Simulation summary

As2In6NPSb2 (Cm, #8), (001) in-plane biaxial strain of +1.2% by DFT-r2SCAN → average volume per atom 27.7 Å^3/atom